DFT results

r2SCAN+U shifted to the HSE06 gap predicts that MoO$_{9}$Sn$_{2}$Sr$_{3}$ (C2/m) has a long-wavelength refractive index of 2.03, an electronic contribution to the dielectric constant of 4.12, a refractive index at a wavelength of 589 nm of 2.09, a zero-frequency electronic birefringence Δn(0) of 0.054, a birefringence at a wavelength of 589 nm of 0.068 and a direct absorption onset at α = 1 μm⁻¹ of 3.42 eV.